DFT results

Within r2SCAN+U, monoclinic V4CrCuO12 (C2) (remark: without LO-TO splitting) is found to have an ω_max(Γ) of 944 1/cm.
Within r2SCAN, rhombohedral Pt4Lu3 (R-3) is found to have a width of the hyperbolic region of 0.00 eV and a mean imaginary dielectric constant ε₂ due to interband transitions at wavelengths of 800 to 2500 nm of 48.